First-principles data

According to SevenNet-l3i5 (machine-learned potential), LuVO3 in Imma has a volume of the conventional unit cell (20 atoms) of 231.3 Å³.
At the BEEF-vdW level, Zr5W intermetallic in C2/m shows a volume of the conventional unit cell of 262.8 Å³, a number of atoms in the cell of 12 and a volume per atom of 21.90 Å³.
At the DFT-PBE level, ThIrAl intermetallic in Pnma shows a volume of the conventional unit cell (12 atoms) of 249.6 Å³ and a volume per atom of 20.80 Å³.
At the DFT-r2SCAN level, Li3Sr4H12 (lithium strontium hydride) in Im-3m shows a volume of the conventional unit cell of 430.2 Å³ and a number of atoms in the cell of 38.
At the MACE-MPA-0 (machine-learned potential) level, LiBa2NbO6 in Fm-3m shows a volume of the conventional unit cell of 573.2 Å³ and a number of atoms in the cell of 40.
According to DFT-HSE06, NaSmO2 (sodium samarium oxide) in Cccm has a volume of the conventional unit cell of 471.7 Å³, a number of formula units Z of 8 and a volume per atom of 14.74 Å³.
At the DFT-r2SCAN level, Pd2Sb (palladium antimonide) in I4/mmm shows a volume of the conventional unit cell (6 atoms) of 103.9 Å³.
At the DFT-PBEsol level, skutterudite LaRu4Sb12 shows a volume of the conventional unit cell (34 atoms) of 795.6 Å³.